Q: What does PBE+U give for TaFe3Na2O8 [C2/m, No. 12]?
A: The unit-cell volume is 346.1 Å³, the number of formula units Z is 2 and the volume per atom is 12.36 Å³.

Q: What does optB88-vdW give for VCu3S3Te [R3m, No. 160]?
A: The cell volume (hexagonal axes, Z = 3) is 513.5 Å³.

Q: What does r2SCAN+U+rVV10 give for TiKI3 [P1, No. 1]?
A: The unit-cell volume is 1150 Å³ and the number of formula units Z is 6.

Q: What does DFT (LDA) give for Cu4Cd3GeBi4 [P-43m, No. 215]?
A: The conventional cell volume is 256.8 Å³ and the number of atoms in the cell is 12.

Task: estimate the DFT-PBEsol result for cubic BAs [F-43m].
Answer: unit-cell volume (Z = 4) 109.1 Å³

Task: estimate the DFT-r2SCAN result for Sr11O10S [R-3m, No. 166].
Answer: volume of the conventional unit cell (hexagonal axes, Z = 3) 1186 Å³

Task: estimate the DFT (LDA) result for AlSrBa2O [P4/mmm, No. 123].
Answer: unit cell volume 143.7 Å³, number of formula units Z 1 and volume per atom 28.73 Å³

Task: estimate the DFT-PBEsol result for Ta2Zr2C3 [C2/m, No. 12].
Answer: conventional cell volume 187.3 Å³ and number of atoms in the cell 14

Task: estimate the B3LYP result for TlKH2F4 [I422, No. 97].
Answer: volume of the conventional unit cell (Z = 2) 248.9 Å³

Task: estimate the r2SCAN+rVV10 result for Cu2AgCsTe2 [P-1, No. 2].
Answer: unit-cell volume 317.9 Å³ and number of formula units Z 2

Q: What does AM05 give for AlIn2Y2N5 [R-3m, No. 166]?
A: The unit-cell volume (hexagonal axes, Z = 3) is 371.6 Å³.

Q: What does r2SCAN+rVV10 give for Ca8Ba4Rb3Si5As2 [P4/mmm, No. 123]?
A: The volume of the unit cell is 773.5 Å³, the number of atoms in the cell is 22 and the volume per atom is 35.16 Å³.

Task: estimate the rev-vdW-DF2 result for Nb2CBr2 [P-3m1, No. 164].
Answer: cell volume (5 atoms) 92.80 Å³

Task: estimate the DFT-r2SCAN result for AlIn2NiIr2Ti3 [Amm2, No. 38].
Answer: unit cell volume (Z = 2) 286.2 Å³

Q: What does r2SCAN+rVV10 give for TlMoSe2 [P63/mmc]?
A: The unit-cell volume is 178.8 Å³, the number of atoms in the cell is 8 and the volume per atom is 22.35 Å³.

Task: estimate the rev-vdW-DF2 result for Bi2PTe3Br3 [P31m, No. 157].
Answer: conventional cell volume 295.3 Å³ and number of atoms in the cell 9